[DFT-PBEsol] InZnSb [P4/nmm, No. 129], lattice fixed to that of NaZnSb: theoretical energy band gap = 0.0 eV
[RPBE] Hf2Li [I4/mmm]: wavenumber of the lowest-lying optical phonon at the Brillouin zone centre (negative if imaginary) = 126.0 cm^-1
[DFT-r2SCAN] ZrTaNb₂N₄ [P6̄m2, No. 187]: wavenumber of the lowest-lying optical phonon at the Brillouin zone centre (negative if imaginary) = 98.59 cm^-1
[DFT-r2SCAN] CaMnO₂ [I4₁/amd, No. 141]: highest spin moment of any atom = 4.274 Bohr magnetons